* hexagonal Tl(0001) deposited on cubic ZnGa2O4(111): r²SCAN+rVV10 minimum atom–atom distance between film and substrate 2.46 Å, interfacial dipole 0.58 eV
* MgSc8C5 (C2/m): DFT-r2SCAN incompressibility 90 GPa
* VRb3Br6 (P2_1/c): r²SCAN+U+rVV10 4p orbital population per Rb atom (occupied states) 6.0, barycentre of the filled part of the Rb 4p band referenced to the valence band edge Ev -9.45 eV, 3d orbital population per V atom (occupied states) 3.4, barycentre of the filled part of the V 3d band referenced to the valence band edge Ev -1.55 eV, 4p orbital population per Br atom (occupied states) 5.6, barycentre of the filled part of the Br 4p band referenced to the valence band edge Ev -1.47 eV
* Pu3KCs4O12 (Immm): DFT-r2SCAN total spin moment (SOC included) 2.73 μB per formula unit